Simulation summary

According to DFT-LDA, L1₁-ordered CuPt has a volume of the conventional unit cell (hexagonal axes, 6 atoms) of 78.87 Å³ and a volume per atom of 13.15 Å³. According to DFT (PBEsol), rhombohedral BiLaCa2O6 (space group R-3, rhombohedral) has a volume of the conventional unit cell (hexagonal axes, 30 atoms) of 457.5 Å³.